Simulation summary

HSE06 + SOC gives holes in ScAl3N4 in Cm a peak relaxation-time-normalized power factor at 300 K of 27 ×10¹⁰ W/(m K² s), a peak relaxation-time-normalized power factor at 600 K of 37 ×10¹⁰ W/(m K² s) and a peak relaxation-time-normalized power factor at 900 K of 37 ×10¹⁰ W/(m K² s).
DFT-r2SCAN predicts that tetragonal BaAu4Zn2 in #139 has a ⟨V_Bader⟩(Ba) of 21.8 Å³, a ⟨V_Bader⟩(Au) of 22.6 Å³ and a ⟨V_Bader⟩(Zn) of 14.2 Å³.
DFT-r2SCAN gives tetragonal HfTa5Nb4 in #123 a modulus of elasticity in shear of 49.9 GPa, a Young modulus of 137 GPa, a Poisson's ratio of 0.37, a density ρ of 13.1 g/cm^3, a B of 176 GPa and an elastic anisotropy (universal index) of 0.17.
DFT-r2SCAN gives tetragonal LiHoCdP2 in #119 an average volume per atom of 18.7 Å³/atom.
DFT-r2SCAN predicts that monoclinic Hf2CuGe2 in #12 (remark: metallic, and in good metals electrons carry most of the heat) has a Pugh ratio (K/G) of 1.89, a longitudinal speed of sound of 4.75 km s⁻¹, a transverse sound velocity of 2.65 km s⁻¹, an average sound velocity of 2.95 km s⁻¹, a characteristic Debye temperature Θ of 343 K and a minimum phonon thermal conductivity of 0.86 W/(m·K).
DFT-r2SCAN gives 33R-silicon carbide a mn* parallel to the (001) plane of 0.35 mₑ and an electron effective mass along c of 2.3 mₑ. Experimentally, SiC (4H, P63mc) has an electron mass of 0.33 m_e (along c, 298 K). Experimentally, SiC (6H, P63mc) has an electron mass of 0.42 m_e (in the basal plane, geometric mean of the M-Gamma and M-K masses).
DFT-PBEsol predicts that the (100) face of tetragonal V5Ga3 in #119 (7.3 Å film) has a work function Φ of 4.49 eV.
r²SCAN+U predicts that cubic Fr3MoF6 in #225 has a magnetic moment at the Mo site of 1.75 μ_B and a magnetic moment at the F site of 0.03 μ_B.
r²SCAN+U+rVV10 gives monoclinic KMnSnCl5 in #15 an average volume per atom of 30.1 Å³/atom.
r²SCAN+rVV10 shifted to the HSE06 gap gives monoclinic Ta2VS6 in #8 a long-wavelength index of refraction of 3.53, an ion-clamped dielectric constant of 12.5, an optical constant n at 589 nm of 3.03, a long-wavelength birefringence of 0.753, a birefringence Δn at 589 nm of 0.635 and a direct absorption edge (α = 1 μm⁻¹) of 1.08 eV.
DFT-PBEsol gives MgCdHgS3 in P-4m2 (remark: doubtful) an average electronic part of the relative permittivity of 6.496, an average κL at 300 K of 2.476 W/(m·K), a κph(300 K) perpendicular to the c axis of 3.148 W/(m·K), a c-axis lattice thermal conductivity at 300 K of 1.133 W/(m·K), an average lattice thermal conductivity of the isotopically pure crystal at 300 K of 2.518 W/(m·K) and an orientationally averaged refractive index in the long-wavelength limit of 2.549.
DFT-r2SCAN predicts that orthorhombic KRhPaS3 in #63 has a C_abs/V of a small sphere in water (400–700 nm) of 12 μm²/μm³ and a C_abs/V of a small sphere in water (700–1350 nm) of 4.9 μm²/μm³.
r²SCAN+rVV10 gives non-crystalline lanthanum aluminum hafnium oxynitride (Al/(La+Al+Hf) = 0.23, Hf/(La+Al+Hf) = 0.07, N/(N+O) = 0.17) (remark: a learned potential made the glass) a density ρ of 5.948 g/cm^3, a Young modulus of 86.895 GPa, an average coordination number of the cations of 5.839, an average distance between bonded atoms of 2.351 Å and an energy of formation ΔEf of -3.204 eV per atom.
r²SCAN+U+rVV10 predicts that Tl2MoBr6 in I4/m has a formation energy relative to the convex hull of 19 meV atom⁻¹, a density ρ of 6.00 g/cm^3 and a formation energy E_f calculated with spin–orbit coupling (SOC) of -0.796 eV per atom.
DFT-r2SCAN gives tetragonal TiPd5Zn4 in #123 a Vzz(Ti) of 0.29 ×10²¹ V/m², an electric field gradient asymmetry η at the titanium nucleus of 0.00, an absolute value of eQV_zz/h at the titanium nucleus of 1.72 MHz and a highest NQR transition frequency for Ti of 0.368 MHz.
DFT-r2SCAN predicts that cubic Mg3W2Al18 in #227 has an ε1 at 633 nm of -6.5 and an ε2 at 633 nm of 41.
r²SCAN with HSE06 band edges predicts that the point defect N_O in tetragonal ordered Sr0.5Ca0.5O in #141 has a ZPL for capture of a valence-band hole (initial charge state -1) of 2.62 eV and a mean phonon energy ħω for hole capture at q = -1 of 48 meV.
DFT-r2SCAN predicts that tetragonal La2Pd4ZnGa3 in #115 has an imaginary part of the interband dielectric function at 0.5 eV of 92, an imaginary part of the interband dielectric function at 0.75 eV of 52, an imaginary part of the interband dielectric function at 1 eV of 33, an imaginary part of the interband dielectric function at 1.25 eV of 24, an imaginary part of the interband dielectric function at 1.5 eV of 16 and an imaginary part of the interband dielectric function at 2 eV of 13.
r²SCAN with HSE06 band edges predicts that the point defect Al_Zr in reidite (zirconium silicate) in #88 (remark: further charges may be stable) has a number of unpaired electrons in the +1 charge state of 0.00, a number of unpaired electrons in the 0 charge state of 1 and a number of unpaired electrons in the -1 charge state of 0.00.
DFT-HSE06 gives delafossite CuCoO2 a calculated bandgap of 2.43 eV.
r²SCAN + SOC predicts that YWN3 in C2/m has a spin splitting ΔEVB of 0.00 meV, a valence-band spin-splitting coefficient α of 0.00 eV Å, a spin splitting ΔCB of 0.00 meV and a coefficient α of the linear-in-k spin splitting in the conduction band of 0.00 eV Å.
r²SCAN+rVV10 predicts that tetragonal EuHI in #129 has a formation energy relative to the convex hull of 0.0 meV atom⁻¹, an E_coh per atom of 3.41 eV per atom, a density ρ of 6.30 g/cm^3 and a formation energy E_f calculated with spin–orbit coupling (SOC) of -1.335 eV per atom.
BEEF-vdW gives the point defect Ca_Y in monoclinic YRuCu in #12 (1 in 12) (remark: doubtful: it includes the strain energy of another functional's geometry) an energy of substitution of 0.67 eV.
r²SCAN+rVV10 predicts that KLaSiSe4 in P21 (at 600 K) has a κph of 0.40 W/(m·K), a lattice thermal conductivity κl in the absence of isotopic disorder of 0.41 W/(m·K), a phonon thermal conductivity for a grain size of 100 nm of 0.38 W/(m·K), a lattice thermal diffusivity of 0.29 mm²/s, a heat capacity at constant volume (Cv) of 1.41 MJ/(m³ K) and a heat-capacity-weighted anharmonic phonon linewidth as a percentage of frequency of 7.8.